r2SCAN+rVV10 predicts that Ra4Fe2S4I5 in I4/m has a net magnetic moment of 0.00 μB/formula unit. LDA gives antiperovskite ErRh3C (remark: other calculations of this phase find no net moment) a total magnetic moment of 2.86 μB/formula unit. r2SCAN gives PdF2-type NiF2 in Pa-3 a magnetic moment per formula unit of 0.00 μB. PBE gives lutetium sesquisulfide in Fddd, no. 70 a magnetic moment per formula unit of 0.00 μB. r2SCAN gives CoAgSnGe2 in Pmmn a magnetic moment of 0.00 μB/formula unit. WC gives RuBi6O12 in R-3 a net moment per formula unit of 1.92 μB. r2SCAN gives MnZrO4 in I41md a magnetic moment of 0.00 μB per formula unit. PBEsol predicts that Mn$_{4}$CdP$_{4}$S in I4/mmm, no. 139 (remark: another spin order may be lower) has a net moment of 11.82 μB/formula unit. r2SCAN+rVV10 gives GdTlK$_{2}$I$_{6}$ in P2$_{1}$/c, no. 14 (remark: the magnetic order is undecided) a total magnetic moment of 7.0 μB/formula unit. r2SCAN+rVV10 gives YLa$_{3}$O in Pm$\bar{3}$m, no. 221 a net moment of 0.00 μB/formula unit. MS-PBEl gives Ni$_{2}$PtRu$_{3}$ in P3m1, no. 156 (remark: another spin order may be lower) a magnetic moment of 1.55 μB per formula unit. optB86b-vdW+U gives MnZrSr$_{2}$O$_{6}$ in P4/mmm, no. 123 (remark: not the ground state) a net moment of 3.08 μB/formula unit. LDA gives Ni$_{3}$PdCo$_{2}$ in P2/m, no. 10 (remark: another spin order may be lower) a magnetic moment of 5.62 μB/formula unit. r2SCAN predicts that Cd$_{2}$Mg$_{6}$SeS$_{7}$ in I4/mmm, no. 139 has a total spin moment per formula unit of 0.00 μB. r2SCAN+rVV10 gives Cu$_{3}$SrO$_{4}$ in P4/mmm, no. 123 (remark: the magnetic order is undecided) a net magnetic moment of 0.00 μB/formula unit. r2SCAN+rVV10 predicts that TiGeTe$_{4}$ in Cmc2$_{1}$, no. 36 has a net magnetic moment of 0.00 μB/formula unit. BLYP predicts that marcasite-type cobalt dinitride has a net magnetic moment of 0.52 μB/formula unit. r2SCAN+rVV10 gives Rb$_{2}$ThAs$_{2}$O$_{8}$ in P2$_{1}$/c, no. 14 a total spin moment of 0.00 μB per formula unit. r2SCAN+rVV10 gives Pb$_{4}$SeBr$_{6}$ in Cm, no. 8 a magnetic moment of 0.00 μB/formula unit. r2SCAN predicts that CsCl-type CsAu in Pm-3m has a net moment of 0.00 μB/formula unit. r2SCAN+U gives FeSbO4 in P21212 a total magnetic moment of 0.00 μB/formula unit. r2SCAN+U gives CePu2Br8 in Cm a total spin moment of 0.00 μB per formula unit. r2SCAN gives BeCo$_{2}$B$_{2}$ in P4/mbm, no. 127 a magnetic moment of 1.81 μB per formula unit. r2SCAN predicts that Co$_{2}$SiB in P2$_{1}$, no. 4 has a M$_{tot}$ per f.u. of 1.05 μB. PBE predicts that GdRb$_{6}$CsO$_{5}$ in R3, no. 146 has a magnetic moment of 7.00 μB/formula unit. r2SCAN gives Hg$_{2}$AgBa$_{2}$CsTe$_{2}$Se$_{2}$F$_{2}$ in Cm, no. 8 a total spin moment per formula unit of 0.00 μB. r2SCAN+rVV10 predicts that TlTeS in P1, no. 1 has a net moment per formula unit of 0.00 μB. r2SCAN gives skippenite (Bi$_{2}$TeSe$_{2}$) a M$_{tot}$ per f.u. of 0.00 μB. r2SCAN gives Al$_{3}$Zn$_{3}$Cs$_{2}$P$_{6}$ in R32, no. 155 a total magnetic moment of 0.00 μB/formula unit. r2SCAN predicts that Sn$_{2}$Ni$_{2}$Ca in P4/nmm, no. 129 has a total spin moment of 0.00 μB/formula unit. RPBE predicts that pseudo-hollandite Cr$_{5}$TlSe$_{8}$ (remark: in its own antiferromagnetic order) has a magnetic moment per formula unit of 0.00 μB. r2SCAN predicts that CaLaY in I4mm has a net moment of 0.00 μB/formula unit.